According to DFT-r2SCAN, Hf2Ni3CuGa2 [P3m1] has an E_above_hull of 10 meV/atom, a cohesion energy of 5.08 eV atom⁻¹, a density of states at the Fermi level of 0.29 per eV per atom, a bare linear specific-heat coefficient γb of 5.52 mJ/(mol K²), a ρ_calc of 10.67 g/cc and an energy of formation including the spin-orbit interaction of -0.549 eV atom⁻¹.

At the DFT-r2SCAN level, Ca3AuSn3 [C2/m] shows an E_above_hull of 0.0 meV/atom, a cohesion energy of 3.55 eV atom⁻¹, a density of states at the Fermi level of 0.24 per eV per atom, a bare linear specific-heat coefficient γb of 3.99 mJ/(mol K²), a ρ_calc of 5.79 g/cc and an energy of formation including the spin-orbit interaction of -0.779 eV atom⁻¹.

According to DFT-r2SCAN, Pd8SnAs2 [P-1] has an E_above_hull of 20 meV/atom, a cohesion energy of 4.22 eV atom⁻¹, a density of states at the Fermi level of 0.34 per eV per atom, a bare linear specific-heat coefficient γb of 8.9 mJ/(mol K²), a ρ_calc of 10.67 g/cc and an energy of formation including the spin-orbit interaction of -0.415 eV atom⁻¹.

According to DFT-r2SCAN, Co2NiSi [I-4m2] has an E_above_hull of 75 meV/atom, a cohesion energy of 4.94 eV atom⁻¹, a density of states at the Fermi level of 0.73 per eV per atom, a bare linear specific-heat coefficient γb of 6.88 mJ/(mol K²) and a ρ_calc of 8.09 g/cc.

At the DFT-r2SCAN level, Pd4Pt3Ga [C2/m] shows an E_above_hull of 58 meV/atom, a cohesion energy of 4.75 eV atom⁻¹, a density of states at the Fermi level of 1.14 per eV per atom, a bare linear specific-heat coefficient γb of 21.44 mJ/(mol K²), a ρ_calc of 15.01 g/cc and an energy of formation including the spin-orbit interaction of -0.204 eV atom⁻¹.

At the DFT-r2SCAN level, MnPt5Ga [P4/mmm] shows an E_above_hull of 70 meV/atom, a cohesion energy of 5.40 eV atom⁻¹, a density of states at the Fermi level of 0.69 per eV per atom, a bare linear specific-heat coefficient γb of 11.34 mJ/(mol K²), a ρ_calc of 16.6 g/cc and an energy of formation including the spin-orbit interaction of -0.440 eV atom⁻¹.

At the DFT-r2SCAN level, YNiAl6 [P4/mmm] shows an E_above_hull of 50 meV/atom, a cohesion energy of 4.20 eV atom⁻¹, a density of states at the Fermi level of 0.18 per eV per atom, a bare linear specific-heat coefficient γb of 3.28 mJ/(mol K²) and a ρ_calc of 3.61 g/cc.

At the DFT-r2SCAN level, V6C5 [P3112] shows an E_above_hull of 0.0 meV/atom, a cohesion energy of 6.67 eV atom⁻¹, a density of states at the Fermi level of 0.51 per eV per atom, a bare linear specific-heat coefficient γb of 13.3 mJ/(mol K²) and a ρ_calc of 5.69 g/cc.

At the DFT-r2SCAN level, Sc5In2Ga2 [Cmce] shows an E_above_hull of 57 meV/atom, a cohesion energy of 3.95 eV atom⁻¹, a density of states at the Fermi level of 0.78 per eV per atom, a bare linear specific-heat coefficient γb of 16.65 mJ/(mol K²) and a ρ_calc of 4.96 g/cc.

At the DFT-r2SCAN level, Ca4Mg3Au [P4/mmm] shows an E_above_hull of 67 meV/atom, a cohesion energy of 2.37 eV atom⁻¹, a density of states at the Fermi level of 0.76 per eV per atom, a bare linear specific-heat coefficient γb of 14.40 mJ/(mol K²), a ρ_calc of 3.07 g/cc and an energy of formation including the spin-orbit interaction of -0.262 eV atom⁻¹.

According to DFT-r2SCAN, Ni12In3Sb [P4/mmm] has an E_above_hull of 57 meV/atom, a cohesion energy of 4.16 eV atom⁻¹, a density of states at the Fermi level of 0.65 per eV per atom, a bare linear specific-heat coefficient γb of 24.6 mJ/(mol K²), a ρ_calc of 9.64 g/cc and an energy of formation including the spin-orbit interaction of -0.065 eV atom⁻¹.

At the r2SCAN+rVV10 level, Y3Zr2Sb3 [P63/mcm] shows an E_above_hull of 31 meV/atom, a cohesion energy of 5.22 eV atom⁻¹, a density of states at the Fermi level of 0.52 per eV per atom, a bare linear specific-heat coefficient γb of 9.76 mJ/(mol K²), a ρ_calc of 6.76 g/cc and an energy of formation including the spin-orbit interaction of -1.049 eV atom⁻¹.

At the DFT-r2SCAN level, Ga3Ge [P63/mmc] shows an E_above_hull of 261 meV/atom, a cohesion energy of 2.84 eV atom⁻¹, a density of states at the Fermi level of 0.40 per eV per atom, a bare linear specific-heat coefficient γb of 3.80 mJ/(mol K²) and a ρ_calc of 6.44 g/cc.

At the DFT-r2SCAN level, BaZn2 [C2/m] shows an E_above_hull of 13 meV/atom, a cohesion energy of 1.87 eV atom⁻¹, a density of states at the Fermi level of 0.43 per eV per atom, a bare linear specific-heat coefficient γb of 3.03 mJ/(mol K²) and a ρ_calc of 5.26 g/cc.

At the DFT-r2SCAN level, Y3Mg3RhAl2 [P-62m] shows an E_above_hull of 53 meV/atom, a cohesion energy of 3.77 eV atom⁻¹, a density of states at the Fermi level of 0.84 per eV per atom, a bare linear specific-heat coefficient γb of 17.91 mJ/(mol K²) and a ρ_calc of 4.01 g/cc.

According to DFT-r2SCAN, SrLaCuSi3 [Fmmm] has an E_above_hull of 10 meV/atom, a cohesion energy of 4.61 eV atom⁻¹, a density of states at the Fermi level of 0.44 per eV per atom, a bare linear specific-heat coefficient γb of 6.30 mJ/(mol K²) and a ρ_calc of 4.73 g/cc.